Simulation summary

Calculations on Y₂O₂Te (I4/mmm) with MACE-MPA-0 (machine-learned potential) yield a unit cell volume (Z = 2) of 192.7 Å³.
With PBE+U, we obtain for BeCo₂O₄ (Fd-3m) a unit cell volume of 462.0 Å³ and a number of formula units Z of 8.